Simulation summary

At the DFT (r2SCAN) level, Ti6Ga2N (space group I4/mmm) shows a density of electronic states at εF of 0.65 per eV per atom.
According to DFT (r2SCAN), the Nb-Ru-Pd compound NbRuPd2 (space group P4/mmm) has a density of electronic states at εF of 0.83 per eV per atom.
At the DFT (r2SCAN) level, Rh2Bi3 (space group R-3c) shows a density of electronic states at εF of 0.65 per eV per atom.
According to DFT (r2SCAN), the U-Pt-In compound UPtIn (space group P-62m) has a density of electronic states at εF of 0.71 per eV per atom.
According to DFT (r2SCAN), the Sc-Ga-Al compound Sc2GaAl2 (space group P4/mbm) has a density of electronic states at εF of 0.49 per eV per atom.
At the DFT (r2SCAN) level, Pd8Al2Se (palladium aluminum selenide) (space group P4/mmm) shows a density of electronic states at εF of 0.27 per eV per atom.
At the r2SCAN+rVV10 level, Na6TlBr8 (sodium thallium bromide) (space group Fm-3m) shows a density of electronic states at εF of 0.11 per eV per atom.
According to DFT (r2SCAN), the V-Cr-Fe compound V6CrFe (space group C2/m) has a density of electronic states at εF of 0.79 per eV per atom.
At the DFT (r2SCAN) level, Ni5Zn2Sb (nickel zinc antimonide) (space group I4/mmm) shows a density of electronic states at εF of 0.52 per eV per atom.
According to DFT (r2SCAN), La2Pd2Ag (space group P4/mbm) has a density of electronic states at εF of 0.74 per eV per atom.
According to DFT (r2SCAN), Sc2AsSe (space group P6_3/mmc) has a density of electronic states at εF of 0.53 per eV per atom.
According to DFT (r2SCAN), the Sc-Cu-Au compound ScCu2Au (space group Pmmn) has a density of electronic states at εF of 0.43 per eV per atom.